[r2SCAN+U] La2CoInO6 [P21/c], at 300 K: third-order force as a percentage of the second-order force for classical thermal displacements = 15, 100 × τ_4ph⁻¹/τ_total⁻¹ for heat-carrying modes = 6, percent of lattice heat conduction due to interband phonon tunneling = 10
[DFT-r2SCAN] Cu₂Al₂TeS₃ [C2], for T = 300 K: third-order force as a percentage of the second-order force for classical thermal displacements = 20, 100 × τ_4ph⁻¹/τ_total⁻¹ for heat-carrying modes = 13, percent of lattice heat conduction due to interband phonon tunneling = 2
[DFT-r2SCAN] BaAs₂O₆ [C2/c], for T = 300 K: third-order force as a percentage of the second-order force for classical thermal displacements = 13, 100 × τ_4ph⁻¹/τ_total⁻¹ for heat-carrying modes = 7, percent of lattice heat conduction due to interband phonon tunneling = 6
[r2SCAN+rVV10] MgAl2S4 [R-3m], at 600 K: third-order force as a percentage of the second-order force for classical thermal displacements = 24, 100 × τ_4ph⁻¹/τ_total⁻¹ for heat-carrying modes = 12, percent of lattice heat conduction due to interband phonon tunneling = 3
[r2SCAN+U] Bi₂NiO₆ [Pnnm], for T = 600 K: third-order force as a percentage of the second-order force for classical thermal displacements = 22, 100 × τ_4ph⁻¹/τ_total⁻¹ for heat-carrying modes = 8, percent of lattice heat conduction due to interband phonon tunneling = 4
[DFT-r2SCAN] double perovskite Sr₂CuWO₆, for T = 300 K: third-order force as a percentage of the second-order force for classical thermal displacements = 17, 100 × τ_4ph⁻¹/τ_total⁻¹ for heat-carrying modes = 13, percent of lattice heat conduction due to interband phonon tunneling = 16
[DFT-r2SCAN] AgAl₃As₂Se₂ [P4̄m2], for T = 300 K: third-order force as a percentage of the second-order force for classical thermal displacements = 18, 100 × τ_4ph⁻¹/τ_total⁻¹ for heat-carrying modes = 22, percent of lattice heat conduction due to interband phonon tunneling = 5
[r2SCAN+rVV10] ReO3F [P2/c], at 300 K: third-order force as a percentage of the second-order force for classical thermal displacements = 13, 100 × τ_4ph⁻¹/τ_total⁻¹ for heat-carrying modes = 15, percent of lattice heat conduction due to interband phonon tunneling = 13
[DFT-r2SCAN] Si clathrate IV, for T = 300 K: third-order force as a percentage of the second-order force for classical thermal displacements = 15, 100 × τ_4ph⁻¹/τ_total⁻¹ for heat-carrying modes = 5, percent of lattice heat conduction due to interband phonon tunneling = 1
[DFT-r2SCAN] Y3InS6 [Pnnm], at 600 K: third-order force as a percentage of the second-order force for classical thermal displacements = 23, 100 × τ_4ph⁻¹/τ_total⁻¹ for heat-carrying modes = 16, percent of lattice heat conduction due to interband phonon tunneling = 44
[r2SCAN+rVV10] PdSe₆Br₂ [P1̄], for T = 600 K: third-order force as a percentage of the second-order force for classical thermal displacements = 26, 100 × τ_4ph⁻¹/τ_total⁻¹ for heat-carrying modes = 18, percent of lattice heat conduction due to interband phonon tunneling = 19
[r2SCAN+U] K₂NiO₂ [I4/mmm], for T = 300 K: third-order force as a percentage of the second-order force for classical thermal displacements = 27, 100 × τ_4ph⁻¹/τ_total⁻¹ for heat-carrying modes = 19, percent of lattice heat conduction due to interband phonon tunneling = 5